Calculations on Na3Ni(CO3)(PO4) [No. 11] with r2SCAN+U yield a mean phonon frequency (Na) of 190 cm-1, a mean phonon frequency (Ni) of 215 cm-1, a mean phonon frequency (C) of 1012 cm-1, a mean phonon frequency (P) of 646 cm-1 and a mean phonon frequency (O) of 501 cm-1.

With r2SCAN+rVV10, we obtain for C5H5BF4KNO [No. 57] a mean phonon frequency (K) of 139 cm-1, a mean phonon frequency (B) of 876 cm-1, a mean phonon frequency (C) of 866 cm-1, a mean phonon frequency (O) of 338 cm-1, a mean phonon frequency (N) of 698 cm-1 and a mean phonon frequency (H) of 1666 cm-1.

With r2SCAN meta-GGA, we obtain for rubidium fluoride (RbF) [No. 221] a mean phonon frequency (Rb) of 91 cm-1 and a mean phonon frequency (F) of 168 cm-1.

With r2SCAN meta-GGA, we obtain for K2Si4O9 wadeite a mean phonon frequency (K) of 126 cm-1, a mean phonon frequency (Si) of 576 cm-1 and a mean phonon frequency (O) of 534 cm-1.

With r2SCAN+U, we obtain for rubidium lithium iron fluoride (Rb2LiFeF6) [No. 225] a mean phonon frequency (Rb) of 103 cm-1, a mean phonon frequency (Li) of 235 cm-1, a mean phonon frequency (Fe) of 277 cm-1 and a mean phonon frequency (F) of 263 cm-1.

With r2SCAN meta-GGA, we obtain for BaSrTa2O7 [Immm] a mean phonon frequency (Ba) of 99 cm-1, a mean phonon frequency (Sr) of 137 cm-1, a mean phonon frequency (Ta) of 182 cm-1 and a mean phonon frequency (O) of 419 cm-1.

Calculations on barium iron tantalum oxide (Ba2FeTaO6) [No. 225] with r2SCAN+U yield a mean phonon frequency (Ba) of 116 cm-1, a mean phonon frequency (Fe) of 226 cm-1, a mean phonon frequency (Ta) of 180 cm-1 and a mean phonon frequency (O) of 392 cm-1.

With r2SCAN meta-GGA, we obtain for MgAgP [F-43m] a mean phonon frequency (Mg) of 217 cm-1, a mean phonon frequency (Ag) of 72 cm-1 and a mean phonon frequency (P) of 240 cm-1.